First-principles data

HSE06 predicts that KGaSe2 (potassium gallium selenide) (I4/mcm) has a calculated band gap Eg of 3.06 eV.
r2SCAN gives intermetallic RuNiCuAl2 (P3m1) (at 3 GPa) a calculated band gap Eg of 0.00 eV.
PBEsol+U predicts that BaMnSO (P21/m) has a calculated band gap Eg of 2.12 eV.
HSE06 predicts that Fe2GaC (iron gallium carbide) (C2/m) (remark: not the ground state) has a calculated band gap Eg of 0.00 eV.